DFT results

NaBa4Mn2O9 (P321) by r2SCAN+U → states at the Fermi level 0.55 per eV per atom
SrRh2SnBi (P4/nmm) by r2SCAN meta-GGA → states at the Fermi level 0.67 per eV per atom
FeO7P2 (P21/c, no. 14) by r2SCAN+U → states at the Fermi level 0.31 per eV per atom
CuLa5Zn4 (P4/mmm, no. 123) by r2SCAN meta-GGA → states at the Fermi level 0.94 per eV per atom
AgAlGa2 (R3m, no. 160) by r2SCAN meta-GGA → states at the Fermi level 0.35 per eV per atom
CoInRhZr (F-43m, no. 216) by r2SCAN meta-GGA → states at the Fermi level 0.31 per eV per atom
Cr3NiP2 (Pmc21, no. 26) by r2SCAN meta-GGA → states at the Fermi level 0.49 per eV per atom
C3Nb4Si3V2 (C2/c, no. 15) by r2SCAN meta-GGA → states at the Fermi level 0.45 per eV per atom
SbSc3Se2 (C2/c, no. 15) by r2SCAN meta-GGA → states at the Fermi level 0.52 per eV per atom
Ca2Ni3Si5 (Ibam) by r2SCAN meta-GGA → states at the Fermi level 0.33 per eV per atom
Ni14TaTi (P4/mmm, no. 123) by r2SCAN meta-GGA → states at the Fermi level 0.74 per eV per atom
Rb2SeTe2Tl2 (C2/m, no. 12) by r2SCAN+rVV10 → states at the Fermi level 0.032 per eV per atom
CNb2Ni2Ti2 (I-4m2, no. 119) by r2SCAN meta-GGA → states at the Fermi level 0.90 per eV per atom
Co4Ge2Sn4Y (I-42m, no. 121) by r2SCAN meta-GGA → states at the Fermi level 0.41 per eV per atom
AlCa4Zn3 (R-3m, no. 166) by r2SCAN meta-GGA → states at the Fermi level 0.65 per eV per atom
Pd8PtV2 (C2/m, no. 12) by r2SCAN meta-GGA → states at the Fermi level 0.77 per eV per atom
InLa6Te5 (C2/m, no. 12) by r2SCAN+rVV10 → states at the Fermi level 0.50 per eV per atom
La2RuZn (Amm2, no. 38) by r2SCAN meta-GGA → states at the Fermi level 0.77 per eV per atom
Bi3O5 (C2/m, no. 12) by r2SCAN meta-GGA → states at the Fermi level 0.094 per eV per atom
Ga4PtRh3Sr2 (P-4m2, no. 115) by r2SCAN meta-GGA → states at the Fermi level 0.38 per eV per atom
MnSc4Zn3 (P4/mmm, no. 123) by r2SCAN meta-GGA → states at the Fermi level 0.92 per eV per atom
O6Sr2TaZn (P21/c, no. 14) by r2SCAN meta-GGA → states at the Fermi level 0.33 per eV per atom
AcInLiPt2 (I-4m2, no. 119) by r2SCAN meta-GGA → states at the Fermi level 0.35 per eV per atom
Ba4Nb14O23 (Cmmm, no. 65) by r2SCAN meta-GGA → states at the Fermi level 0.24 per eV per atom